First-principles data

Formula & Symmetry & Case & Theory & Result \\
\hline
ZnFe2Hf3 & P4/mmm, tetragonal & - & r2SCAN meta-GGA & E_form -0.18 eV/atom \\
Tl2TeO3 & P21/c & interstitial Cl & the study of a defect in DD-RSH-CAM (with r2SCAN+rVV10's lattice and size correction) & donor level below the CBM (DD-RSH-CAM) 1.93 eV; EA − E_VBM of the defect (DD-RSH-CAM) 1.71 eV; DD-RSH-CAM depth of the defect's deepest level from the nearer band edge 1.71 eV \\